Simulation summary

DFT-r2SCAN predicts that BaHfAs<sub>2</sub>O<sub>8</sub> [C2/m, No. 12] has an average nearest-neighbor distance at the 6-coordinate Hf site of 2.068 angstrom.